Computed values

Within r²SCAN+rVV10, rhombohedral As(0001)/orthorhombic La3TaO7(110) (remark: this method failed a lab check: work of separation) is found to have a work of separation of 0.54 J/m².
Within r²SCAN+rVV10, cubic Ge(110)/tetragonal CdSnP2(110) is found to have a work of separation of 1.95 J/m², a shortest distance across of 2.34 Å and an interface dipole of 0.0794 eV.